Computed values

Formula; Symmetry; Method; Computed band gap with spin-orbit coupling [eV]
In2Sn; I4/mmm; r2SCAN; 0.00